Computed values

At the DFT-PBEsol level, SrPbZrNbO6 [I-4, tetragonal] shows a conventional cell volume (20 atoms) of 268.7 Å³. According to CHGNet 0.3.0 (machine-learned potential), B2 TiOs [Pm-3m, cubic] has a conventional cell volume of 29.71 Å³, a number of formula units Z of 1 and a volume per atom of 14.86 Å³. According to PET-MAD-S 1.6 (machine-learned potential), SrPt2As [I-42d, tetragonal] has a conventional cell volume (Z = 4) of 433.0 Å³. According to GFN1-xTB (tight binding), Ga5P4Sb [Cm, monoclinic] has a conventional cell volume of 473.9 Å³ and a number of atoms in the cell of 20. According to DFT-r2SCAN, IrInP6 [Pn-3, cubic] has a conventional cell volume (Z = 4) of 588.8 Å³. According to DFT-r2SCAN, Mg2Ag3Ga4 [C2/m, monoclinic] has a conventional cell volume of 313.7 Å³ and a number of formula units Z of 2. According to r²SCAN+rVV10, TiIr2 [Cmmm, orthorhombic] has a conventional cell volume (Z = 4) of 172.7 Å³. At the mBEEF level, HfAgGa [P-6m2, hexagonal] shows a conventional cell volume (3 atoms) of 52.15 Å³ and a volume per atom of 17.38 Å³. According to MS-PBEl, CoNiAgIr [Pmm2] has a conventional cell volume of 54.42 Å³ and a number of atoms in the cell of 4. At the DFT-r2SCAN level, Mg2CrSO8 [Amm2, orthorhombic] shows a conventional cell volume of 275.9 Å³ and a number of atoms in the cell of 24. At the DFT-r2SCAN level, W3ZrSi5 [Cm] shows a conventional cell volume of 269.5 Å³ and a number of atoms in the cell of 18. According to DFT-r2SCAN, Ti3SnB4 [P-6m2, hexagonal] has a conventional cell volume of 89.20 Å³, a number of formula units Z of 1 and a volume per atom of 11.15 Å³. According to DFT-r2SCAN, CaTcO4 [I4_1/a, tetragonal] has a conventional cell volume (24 atoms) of 310.8 Å³. At the DFT-PBEsol level, LaCuO3 [R-3c, rhombohedral] shows a conventional cell volume (hexagonal axes) of 341.7 Å³ and a number of formula units Z of 6. At the rev-vdW-DF2 level, NbAl8 [I4/mmm, tetragonal] shows a conventional cell volume of 297.1 Å³, a number of atoms in the cell of 18 and a volume per atom of 16.51 Å³. At the DFT-r2SCAN level, PtPdNi2Si2Ge2 [Pm] shows a conventional cell volume of 113.2 Å³, a number of atoms in the cell of 8 and a volume per atom of 14.14 Å³.